When C14H20O4 (P-1) is calculated with r2SCAN+rVV10, the pressure coefficient of the band gap dE_g/dP is -27.8 meV/GPa, the calculated volume deformation potential of the band gap a$_{V}$ is 0.46 eV, the calculated logarithmic volume derivative of the minimum direct bandgap is 0.44 eV and the bulk modulus B is 16.6 GPa.